We ran HSE06 with spin–orbit coupling on electrons in ScAgSn (space group P-62m) and found that its thermoelectric power (TEP) at 300 K with doping of 1e+18 per cubic centimetre is -17 uV/K, its thermoelectric power (TEP) at 300 K with doping of 1e+19 per cubic centimetre is -16 uV/K, its thermoelectric power (TEP) at 300 K with doping of 1e+20 per cubic centimetre is -16 uV/K and its thermoelectric power (TEP) at 300 K with doping of 1e+21 per cubic centimetre is -3 uV/K.
When holes in LaYO2(O2) (space group Cm) is calculated with r2SCAN with spin–orbit coupling, the thermoelectric power (TEP) at 300 K with doping of 1e+18 per cubic centimetre is 738 uV/K, the thermoelectric power (TEP) at 300 K with doping of 1e+19 per cubic centimetre is 540 uV/K, the thermoelectric power (TEP) at 300 K with doping of 1e+20 per cubic centimetre is 345 uV/K and the thermoelectric power (TEP) at 300 K with doping of 1e+21 per cubic centimetre is 174 uV/K.
When electrons in Sb2Te2Se (space group R3m) is calculated with HSE06 with spin–orbit coupling, the thermoelectric power (TEP) at 300 K with doping of 1e+18 per cubic centimetre is -284 uV/K, the thermoelectric power (TEP) at 300 K with doping of 1e+19 per cubic centimetre is -129 uV/K and the thermoelectric power (TEP) at 300 K with doping of 1e+20 per cubic centimetre is -68 uV/K.
When holes in tantalum telluride TaTe4 (space group P4/mcc) is calculated with HSE06 with spin–orbit coupling, the thermoelectric power (TEP) at 300 K with doping of 1e+18 per cubic centimetre is -4 uV/K, the thermoelectric power (TEP) at 300 K with doping of 1e+19 per cubic centimetre is -4 uV/K, the thermoelectric power (TEP) at 300 K with doping of 1e+20 per cubic centimetre is -4 uV/K and the thermoelectric power (TEP) at 300 K with doping of 1e+21 per cubic centimetre is -5 uV/K.
When electrons in yttrium silver gold oxide Y2AgAuO4 (space group P-6m2) is calculated with HSE06 with spin–orbit coupling, the thermoelectric power (TEP) at 300 K with doping of 1e+18 per cubic centimetre is -486 uV/K, the thermoelectric power (TEP) at 300 K with doping of 1e+19 per cubic centimetre is -292 uV/K, the thermoelectric power (TEP) at 300 K with doping of 1e+20 per cubic centimetre is -127 uV/K and the thermoelectric power (TEP) at 300 K with doping of 1e+21 per cubic centimetre is -51 uV/K.
We ran r2SCAN with spin–orbit coupling on electrons in magnesium cadmium selenide Mg4CdSe5 (space group P3m1) and found that its thermoelectric power (TEP) at 300 K with doping of 1e+18 per cubic centimetre is -320 uV/K, its thermoelectric power (TEP) at 300 K with doping of 1e+19 per cubic centimetre is -129 uV/K and its thermoelectric power (TEP) at 300 K with doping of 1e+20 per cubic centimetre is -17 uV/K.
We ran HSE06 with spin–orbit coupling on holes in intermetallic MoZn7 (space group Fm-3m) and found that its thermoelectric power (TEP) at 300 K with doping of 1e+18 per cubic centimetre is 2 uV/K, its thermoelectric power (TEP) at 300 K with doping of 1e+19 per cubic centimetre is 2 uV/K, its thermoelectric power (TEP) at 300 K with doping of 1e+20 per cubic centimetre is 2 uV/K and its thermoelectric power (TEP) at 300 K with doping of 1e+21 per cubic centimetre is 2 uV/K.
When electrons in Mo2TeSe2S (space group P3m1) is calculated with HSE06 with spin–orbit coupling, the thermoelectric power (TEP) at 300 K with doping of 1e+19 per cubic centimetre is 20 uV/K and the thermoelectric power (TEP) at 300 K with doping of 1e+20 per cubic centimetre is 15 uV/K.
When holes in AgVTeO6 (space group P-31c) is calculated with r2SCAN with spin–orbit coupling (remark: The undoped crystal's own electrons and holes change the coefficient by 10 μV/K or more up to 10¹⁹ per cm³ at 300 K, up to 10²⁰ at 600 K and up to 10²¹ at 900 K, and the second set's often at heavier doping and lower temperature too. Those values, of which some even have their sign reversed, hang on the gap, and on giving electrons and holes the same relaxation time. r2SCAN usually makes a gap too narrow. HSE06 gives these bands a gap of 1.08 eV), the thermoelectric power (TEP) at 300 K with doping of 1e+18 per cubic centimetre is -23 uV/K, the thermoelectric power (TEP) at 300 K with doping of 1e+19 per cubic centimetre is 253 uV/K, the thermoelectric power (TEP) at 300 K with doping of 1e+20 per cubic centimetre is 244 uV/K and the thermoelectric power (TEP) at 300 K with doping of 1e+21 per cubic centimetre is 92 uV/K.
We ran r2SCAN with spin–orbit coupling on holes in hafnium zirconium nickel antimonide HfZr2Ni4Sb4 (space group I-42m) (remark: The undoped crystal's own electrons and holes change the coefficient by 10 μV/K or more up to 10¹⁸ per cm³ at 600 K and up to 10¹⁹ at 900 K, and the second set's often at heavier doping and lower temperature too. Those values, of which some even have their sign reversed, hang on the gap, and on giving electrons and holes the same relaxation time. HSE06 gives these bands a gap of 0.82 eV) and found that its thermoelectric power (TEP) at 300 K with doping of 1e+18 per cubic centimetre is 621 uV/K, its thermoelectric power (TEP) at 300 K with doping of 1e+19 per cubic centimetre is 423 uV/K, its thermoelectric power (TEP) at 300 K with doping of 1e+20 per cubic centimetre is 236 uV/K and its thermoelectric power (TEP) at 300 K with doping of 1e+21 per cubic centimetre is 94 uV/K.
We ran r2SCAN with spin–orbit coupling on electrons in Lu3ScO6 (space group R-3) and found that its thermoelectric power (TEP) at 300 K with doping of 1e+18 per cubic centimetre is -401 uV/K, its thermoelectric power (TEP) at 300 K with doping of 1e+19 per cubic centimetre is -211 uV/K, its thermoelectric power (TEP) at 300 K with doping of 1e+20 per cubic centimetre is -68 uV/K and its thermoelectric power (TEP) at 300 K with doping of 1e+21 per cubic centimetre is 1 uV/K.
When electrons in yttrium bismuth oxide Y3BiO6 (space group R-3) is calculated with r2SCAN with spin–orbit coupling (remark: The electrons are so heavy that they may hop rather than move in bands, which the calculation assumes), the thermoelectric power (TEP) at 300 K with doping of 1e+18 per cubic centimetre is -724 uV/K, the thermoelectric power (TEP) at 300 K with doping of 1e+19 per cubic centimetre is -526 uV/K, the thermoelectric power (TEP) at 300 K with doping of 1e+20 per cubic centimetre is -327 uV/K and the thermoelectric power (TEP) at 300 K with doping of 1e+21 per cubic centimetre is -127 uV/K.
When electrons in Y2VO4(PO4) (space group I-4m2) is calculated with r2SCAN with spin–orbit coupling, the thermoelectric power (TEP) at 300 K with doping of 1e+18 per cubic centimetre is -576 uV/K, the thermoelectric power (TEP) at 300 K with doping of 1e+19 per cubic centimetre is -379 uV/K, the thermoelectric power (TEP) at 300 K with doping of 1e+20 per cubic centimetre is -191 uV/K and the thermoelectric power (TEP) at 300 K with doping of 1e+21 per cubic centimetre is -57 uV/K.
We ran r2SCAN with spin–orbit coupling on holes in tin tantalum niobium oxide SnTaNbO6 (space group Cm) and found that its thermoelectric power (TEP) at 300 K with doping of 1e+18 per cubic centimetre is 691 uV/K, its thermoelectric power (TEP) at 300 K with doping of 1e+19 per cubic centimetre is 493 uV/K, its thermoelectric power (TEP) at 300 K with doping of 1e+20 per cubic centimetre is 297 uV/K and its thermoelectric power (TEP) at 300 K with doping of 1e+21 per cubic centimetre is 115 uV/K.
When holes in bismuth magnesium indium oxide BiMg2InO6 (space group R3) is calculated with r2SCAN with spin–orbit coupling, the thermoelectric power (TEP) at 300 K with doping of 1e+18 per cubic centimetre is 786 uV/K, the thermoelectric power (TEP) at 300 K with doping of 1e+19 per cubic centimetre is 588 uV/K, the thermoelectric power (TEP) at 300 K with doping of 1e+20 per cubic centimetre is 390 uV/K and the thermoelectric power (TEP) at 300 K with doping of 1e+21 per cubic centimetre is 195 uV/K.
When electrons in lutetium aluminum oxide LuAlO3 (space group I4/mcm) is calculated with HSE06 with spin–orbit coupling, the thermoelectric power (TEP) at 300 K with doping of 1e+18 per cubic centimetre is -449 uV/K, the thermoelectric power (TEP) at 300 K with doping of 1e+19 per cubic centimetre is -255 uV/K, the thermoelectric power (TEP) at 300 K with doping of 1e+20 per cubic centimetre is -92 uV/K and the thermoelectric power (TEP) at 300 K with doping of 1e+21 per cubic centimetre is -21 uV/K.